DFT results

r2SCAN+rVV10 predicts that Bi1 Se6 Sm2 Tl3 (space group #12) (remark: 4f levels left out) has an energy above hull (E_hull) of 3 meV/atom, a mass density of 7.47 g/cm^3 and a formation energy E_f calculated with spin–orbit coupling (SOC) of -1.179 eV atom⁻¹. r²SCAN gives Er3 F1 O10 Se2 Si1 (space group #52) (remark: 4f levels left out) an energy above hull (E_hull) of 0.0 meV/atom and a mass density of 6.30 g/cm^3. r2SCAN+U+rVV10 predicts that vanadyl molybdate (space group #85) has an energy above hull (E_hull) of 21 meV/atom and a mass density of 4.25 g/cm^3. r²SCAN gives Co1 Mn1 Si1 Ti1 (space group #216) an energy above hull (E_hull) of 65 meV/atom, a cohesive energy of the solid of 4.87 eV atom⁻¹ and a mass density of 6.89 g/cm^3. r2SCAN+U gives Cd2 Mg1 O6 Pu1 (space group #146) an energy above hull (E_hull) of 67 meV/atom and a mass density of 7.72 g/cm^3. r2SCAN+rVV10 gives C12H16ClN (space group P21) an energy above hull (E_hull) of 197 meV/atom, a cohesive energy of the solid of 4.61 eV atom⁻¹ and a mass density of 1.18 g/cm^3. r²SCAN gives Ba2 Mo1 O8 W1 (space group #82) an energy above hull (E_hull) of 0.0 meV/atom, a cohesive energy of the solid of 6.18 eV atom⁻¹, a mass density of 5.62 g/cm^3 and a formation energy E_f calculated with spin–orbit coupling (SOC) of -2.814 eV atom⁻¹. r²SCAN gives Ag2 F5 Rh1 (space group #63) an energy above hull (E_hull) of 61 meV/atom, a cohesive energy of the solid of 3.41 eV atom⁻¹ and a mass density of 5.38 g/cm^3.